Computed values

Calculations on SrLaAl in P63/mmc, No. 194 with r2SCAN meta-GGA yield a volume of the unit cell of 196.6 Å³ and a number of atoms in the cell of 6.

Calculations on SrSiO3 in Pm-3m with r2SCAN meta-GGA yield a volume of the unit cell of 49.12 Å³, a number of formula units Z of 1 and a volume per atom of 9.824 Å³.

With rev-vdW-DF2, we obtain for InAl3N3Sb in P3m1, No. 156 a volume of the unit cell of 120.6 Å³, a number of formula units Z of 1 and a volume per atom of 15.08 Å³.

With DFT (PBEsol), we obtain for Ti2Ga in I4/mmm, No. 139 a volume of the unit cell (6 atoms) of 94.94 Å³.

Calculations on SnC in P3m1 with HSE06 hybrid DFT yield a volume of the unit cell (28 atoms) of 444.7 Å³.

Calculations on Zr2RuH in I4/mcm, No. 140 with DFT (PBE) yield a volume of the unit cell of 245.8 Å³, a number of formula units Z of 4 and a volume per atom of 15.36 Å³.

With PET-MAD-S 1.6+D3(BJ) (machine-learned potential), we obtain for stannic oxide in I-42d, No. 122 a volume of the unit cell of 250.9 Å³ and a number of atoms in the cell of 12.

With GAM, we obtain for chalcopyrite-type ZGP a volume of the unit cell (16 atoms) of 328.0 Å³.

Calculations on La2AuCu in Pmc21 with PET-MAD-S 1.6 (machine-learned potential) (remark: doubtful: it relaxed to a cell whose proportions differ from the given one's by over 8%) yield a volume of the unit cell (8 atoms) of 209.0 Å³.

Calculations on MgHg2MnTe4 in P-4m2, No. 115 with r2SCAN meta-GGA (remark: not the ground state) yield a volume of the unit cell of 272.7 Å³ and a number of atoms in the cell of 8.

Calculations on InAlSb2 in P-4m2 with r2SCAN meta-GGA yield a volume of the unit cell of 128.6 Å³ and a number of formula units Z of 1.

With HSE06 hybrid DFT, we obtain for BaPb2Nb2O8 in R3m, No. 160 a volume of the unit cell (hexagonal axes) of 673.4 Å³, a number of atoms in the cell of 39 and a volume per atom of 17.27 Å³.

With r2SCAN meta-GGA, we obtain for KThCu2P2 in P-3m1 a volume of the unit cell of 126.1 Å³ and a number of formula units Z of 1.

With SevenNet-0 (machine-learned potential), we obtain for Pt8AgAu in P2/m, No. 10 a volume of the unit cell (Z = 1) of 160.5 Å³ and a volume per atom of 16.05 Å³.

With r2SCAN meta-GGA, we obtain for Pb2SrHf2O7 in I4/mmm a volume of the unit cell (Z = 2) of 355.7 Å³.

With r2SCAN meta-GGA, we obtain for AgFe2SbTe4 in Aem2, No. 39 (remark: not the ground state) a volume of the unit cell of 1014 Å³ and a number of atoms in the cell of 32.